formula & symmetry & theory & result \\
\hline
Li2Rh2GeO6 & C2/m & DFT (r2SCAN) & electron effective mass at 8° from the a axis 1.6 m₀; electron mass parallel to the b-axis 2.5 m₀; electron effective mass at 8° from the normal to the ab plane 4.3 m₀ \\
LaCuGa2Al & I-4m2 & DFT (r2SCAN) & unscreened plasma frequency 4.23 eV; v$_{F}$,rms 6.89 ×10⁵ m/s; bulk resistivity × electron mean free path 20.4 ×10⁻¹⁶ Ω m²; smallest principal plasma frequency 3.34 eV; Drude plasma energy (maximum over directions) 4.61 eV; ρλ product along the best axis 18.7 ×10⁻¹⁶ Ω m² \\
Fr$_{2}$BaP$_{2}$O$_{6}$ & R$\bar{3}$m, no. 166 & DFT (r2SCAN) & electric field gradient V$_{zz}$ at P -0.65 ×10²¹ V/m²; electric field gradient asymmetry η at the phosphorus nucleus 0.00; electric field gradient V$_{zz}$ at O 7.45 ×10²¹ V/m²; electric field gradient asymmetry η at the oxygen nucleus 0.27; O quadrupolar coupling constant C$_{Q}$ (absolute value) 4.61 MHz; highest ν$_{NQR}$(O) 1.36 MHz \\
Pd$_{8}$Zn$_{2}$Si & Immm, no. 71 & DFT (r2SCAN) & unscreened intraband plasma energy 4.56 eV; smallest principal Drude plasma energy ħω_p 4.15 eV; negative of the ratio of the real to the imaginary part of the permittivity at 633 nm 0.46; solar absorptivity of the opaque material 36 %; daylight transmittance of a 10 nm film 24 %; bandwidth of hyperbolic dispersion 0.00 eV \\
ScAg$_{2}$Ga & P4/mmm, no. 123 & hybrid DFT (HSE06) & DOS within ~0.2 eV of E$_{F}$ 0.341 states/eV per atom; ⟨v$_{F}$⟩ 6.224 10⁵ m/s \\
Zr$_{11}$Rh$_{4}$In$_{9}$ & Cmmm, no. 65 & DFT (r2SCAN) & magnetization M 0.04 μB per atom \\
GaAlO$_{3}$ & R32, no. 155 & DFT (r2SCAN) & a-axis thermal pressure coefficient at 300 K 4.5 MPa/K; temperature derivative of thermal pressure in the b direction at 300 K 4.5 MPa/K; thermal pressure coefficient along the c axis at 300 K 4.5 MPa/K \\
BeCu2SiTe4 & I-42m & DFT (r2SCAN) & mean atomic volume 25.1 Å³ per atom \\